| Formula | Space group | Case | Theory | Remark | Result | measured |
|---|---|---|---|---|---|---|
| IrCuGa<sub>2</sub> | Cmme, no. 67 | 193Ir Mössbauer spectrum | DFT-r2SCAN | - | iridium isomer shift referenced to metallic iridium -1.05 mm/s | - |
| Ba2Sb2O5 | P21/c | - | DFT-r2SCAN | - | calculated minimum direct band gap with spin-orbit coupling 2.15 eV | - |
| Cu<sub>2</sub>SiS<sub>3</sub> | Cmc2<sub>1</sub>, no. 36 | F substitutional on S (F<sub>S</sub>), lattice site 4a (0 0.34 0.84), growth environment most favourable for its incorporation | r2SCAN with HSE06 band edges | - | formation energy at the VBM for charge state +1 1.33 eV; formation energy at the VBM for charge state 0 2.09 eV; formation energy at the VBM for charge state -1 2.85 eV | - |
| Co<sub>2</sub>AlSi<sub>2</sub> | P-3m1, no. 164 | - | DFT-r2SCAN | - | room-temperature resistivity 8.4 μΩ-cm | - |
| C<sub>18</sub>H<sub>8</sub>F<sub>16</sub>I<sub>2</sub>N<sub>4</sub> | P-1, no. 2 | - | DFT-HSE06 | - | calculated band gap E<sub>g</sub> 3.24 eV | - |
| ScAgSn | P-62m | - | r2SCAN with spin–orbit coupling | The undoped crystal's own electrons and holes change the coefficient by 10 μV/K or more up to 10²¹ per cm³ at 300 K, up to 10²¹ at 600 K and up to 10²¹ at 900 K, and the second set's often at heavier doping and lower temperature too. Those values, of which some even have their sign reversed, hang on the overlap, and on giving electrons and holes the same relaxation time. r2SCAN can close a real gap. HSE06 gives these bands no gap | intrinsic thermopower at room temperature -10 μV K⁻¹; intrinsic thermopower at 600 K -6 μV K⁻¹; intrinsic thermopower at 900 K 8 μV K⁻¹ | - |
| Sc<sub>4</sub>AuGeC<sub>2</sub> | P-6m2, no. 187 | - | DFT-r2SCAN | - | absorptive part of the interband relative permittivity at 3 eV 9.9; absorptive part of the interband relative permittivity at 5 eV 6.2 | - |
| rock-salt NiO | - | - | r2SCAN+rVV10 | - | incompressibility 224 GPa | bulk modulus 191 GPa |